RhCo2Cu2Al [Imm2, #44] by PBEsol+DMFT -> linear specific heat coefficient γ 76.32 mJ/(mol K²)
WMo8 [I4/mmm, #139] by PBEsol+DMFT -> linear specific heat coefficient γ 13.905 mJ/(mol K²)
NiAgAl2 [Fm-3m, #225] by PBEsol+DMFT -> linear specific heat coefficient γ 2.312 mJ/(mol K²)
Sc2Ni9Ga [P4/mmm, #123] by PBEsol+DMFT -> linear specific heat coefficient γ 52.01 mJ/(mol K²)
SrRhCoP2 [I-4m2] by PBEsol+DMFT -> linear specific heat coefficient γ 14.240 mJ/(mol K²)
MnGaSi [I4/mmm, #139], (001) surface, 9.2 Å film by PBEsol+DMFT -> linear specific heat coefficient γ 5.013 mJ/(mol K²)
LiVPtZn [F-43m, #216] by PBEsol+DMFT -> linear specific heat coefficient γ 0.364 mJ/(mol K²)
TbNiSb2 [P4/nmm], (100) surface, 8.6 Å film by PBEsol+DMFT -> linear specific heat coefficient γ 8.952 mJ/(mol K²)
Zr2WMoS8 [Pmm2, #25] by PBEsol+DMFT -> linear specific heat coefficient γ 15.49 mJ/(mol K²)
CoNiInSb [Pmma, #51], +3% biaxial strain in the (100) plane, other dimensions held by PBEsol+DMFT -> linear specific heat coefficient γ 27.912 mJ/(mol K²)
CoNiAs [Pnma, #62], (010) surface, 3.5 Å film by PBEsol+DMFT -> linear specific heat coefficient γ 41.73 mJ/(mol K²)
MoSe3 [Imma] by PBEsol+DMFT -> linear specific heat coefficient γ 9.556 mJ/(mol K²)
Ru5Ir2Si2Ge2 [P3m1, #156] by PBEsol+DMFT -> linear specific heat coefficient γ 43.59 mJ/(mol K²)
Ni6Zn8Ga [R-3] by PBEsol+DMFT -> linear specific heat coefficient γ 19.54 mJ/(mol K²)
TiCo4Pt [F-43m], -1.5% biaxial strain in the (111) plane, other dimensions held by PBEsol+DMFT -> linear specific heat coefficient γ 67.50 mJ/(mol K²)
Nb5Te4 [I4/m, #87], (101) surface, 3.4 Å film by PBEsol+DMFT -> linear specific heat coefficient γ 18.198 mJ/(mol K²)
TiW3 [Fm-3m, #225], (110) surface, 4.4 Å film by PBEsol+DMFT -> linear specific heat coefficient γ 10.168 mJ/(mol K²)
RuCu4Au4 [I4/mmm, #139] by PBEsol+DMFT -> linear specific heat coefficient γ 24.948 mJ/(mol K²)
Hf2ZrNbN4 [I-4m2, #119], (100) surface, 4.5 Å film by PBEsol+DMFT -> linear specific heat coefficient γ 11.648 mJ/(mol K²)
MgCoSn2 [Cmcm] by PBEsol+DMFT -> linear specific heat coefficient γ 4.776 mJ/(mol K²)
Y5Rh2O12 [C2/m, #12] by PBEsol+DMFT -> linear specific heat coefficient γ 64.60 mJ/(mol K²)
MnFe2 [Cmcm, #63] by PBEsol+DMFT -> linear specific heat coefficient γ 12.933 mJ/(mol K²)
SrTiNiAs2 [I-4m2, #119] by PBEsol+DMFT -> linear specific heat coefficient γ 1.230 mJ/(mol K²)
W3VGeSi7 [P4mm, #99] by PBEsol+DMFT -> linear specific heat coefficient γ 6.34 mJ/(mol K²)